DFT results

DFT (r2SCAN) predicts that silicon(IV) oxide (P21/c) has a shortest Si–O distance of 1.61 Å. DFT (r2SCAN) predicts that Ga3AlAs2P2 (Cmm2) has a cell volume per atom of 21.5 Å³ per atom.